1. Ti2SnO6 (P-31m), vacancy on the O sublattice (V_O): DD-RSH-CAM (remark: further charges may be stable) transition level ε(+2/0) measured from the VBM 3.33 eV, transition level ε(+2/0) measured down from the CBM 1.04 eV
2. SrMo2O5(SeO3)2 (P-1): r2SCAN+rVV10 phonon free energy Fph(50 K) 70 meV atom⁻¹, phonon free energy Fph(100 K) 68 meV atom⁻¹, phonon free energy Fph(200 K) 58 meV atom⁻¹, phonon free energy Fph(298 K) 40 meV atom⁻¹, phonon free energy Fph(600 K) -50 meV atom⁻¹, phonon free energy Fph(1000 K) -225 meV atom⁻¹